Computed values

## brizziite (sodium antimonate)
r2SCAN meta-GGA results
clamped-ion permittivity ε∞ computed with the r2SCAN functional: 3.10